| Compound | Symmetry | Method | Result |
|---|---|---|---|
| ScZn4Al | C2/m | r²SCAN | Sc 3d PDOS per atom integrated over occupied states 2.5; occupied Sc 3d band center relative to the Fermi level -1.92 eV; Zn 3d PDOS per atom integrated over occupied states 10; occupied Zn 3d band center relative to the Fermi level -7.73 eV; Al 3p PDOS per atom integrated over occupied states 3.2; occupied Al 3p band center relative to the Fermi level -3.57 eV |
| Y2NbPt3Si4 | P-4m2 | r²SCAN | Si 3p PDOS per atom integrated over occupied states 2.9; occupied Si 3p band center relative to the Fermi level -3.97 eV |
| Ce3In5 | Cmcm | r²SCAN | In 5p PDOS per atom integrated over occupied states 2.0; occupied In 5p band center relative to the Fermi level -1.96 eV |
| CaRhPdSn2 | P4/nmm | r²SCAN | Sn 5p PDOS per atom integrated over occupied states 2.9; occupied Sn 5p band center relative to the Fermi level -3.06 eV |
| brianite (Na2CaMg(PO4)2) | - | r²SCAN | P 3p PDOS per atom integrated over occupied states 1.0; band center ε_3p − E_VBM of occupied P states -4.73 eV; O 2p PDOS per atom integrated over occupied states 5.2; band center ε_2p − E_VBM of occupied O states -2.42 eV |
| C14H9N3O3 | P21 | r2SCAN+rVV10 | N 2p PDOS per atom integrated over occupied states 3.0; band center ε_2p − E_VBM of occupied N states -4.50 eV |
| BiFe(SeO3)3 | P212121 | r2SCAN+U | Bi 6s PDOS per atom integrated over occupied states 1.8; band center ε_6s − E_VBM of occupied Bi states -8.08 eV; Bi 6p PDOS per atom integrated over occupied states 1.3; band center ε_6p − E_VBM of occupied Bi states -3.74 eV; Fe 3d PDOS per atom integrated over occupied states 5.6; band center ε_3d − E_VBM of occupied Fe states -5.68 eV |
| K3Ga3As4 | Pnna | r2SCAN+rVV10 | K 3p PDOS per atom integrated over occupied states 6.0; band center ε_3p − E_VBM of occupied K states -14.43 eV; Ga 4s PDOS per atom integrated over occupied states 1.1; band center ε_4s − E_VBM of occupied Ga states -6.40 eV; Ga 4p PDOS per atom integrated over occupied states 1.9; As 4s PDOS per atom integrated over occupied states 1.6 |
| C6H16Cl4CoN2 | C2/c | r2SCAN+rVV10 | N 2p PDOS per atom integrated over occupied states 3.5; band center ε_2p − E_VBM of occupied N states -8.54 eV; H 1s PDOS per atom integrated over occupied states 0.6; band center ε_1s − E_VBM of occupied H states -6.25 eV; Co 3d PDOS per atom integrated over occupied states 7.3; band center ε_3d − E_VBM of occupied Co states -2.08 eV |
| BaPtBr5 | C2/c | r2SCAN+rVV10 | Ba 5p PDOS per atom integrated over occupied states 6.0; occupied Ba 5p band center relative to the Fermi level -13.01 eV; Pt 5d PDOS per atom integrated over occupied states 8.5; occupied Pt 5d band center relative to the Fermi level -3.41 eV; Br 4p PDOS per atom integrated over occupied states 5.4; occupied Br 4p band center relative to the Fermi level -2.93 eV |
| ordered Cu2Se2.5S0.5 | Pmmn | r²SCAN | Cu 3d PDOS per atom integrated over occupied states 9.6; occupied Cu 3d band center relative to the Fermi level -2.77 eV; Se 4p PDOS per atom integrated over occupied states 4.4; occupied Se 4p band center relative to the Fermi level -3.62 eV; S 3p PDOS per atom integrated over occupied states 4.8; occupied S 3p band center relative to the Fermi level -3.69 eV |
| ThNbC2 | Pnma | r²SCAN | Th 6d PDOS per atom integrated over occupied states 2.4; Th 5f PDOS per atom integrated over occupied states 0.6; occupied Th 5f band center relative to the Fermi level -2.09 eV; Nb 4d PDOS per atom integrated over occupied states 3.7; C 2p PDOS per atom integrated over occupied states 3.1; occupied C 2p band center relative to the Fermi level -2.78 eV |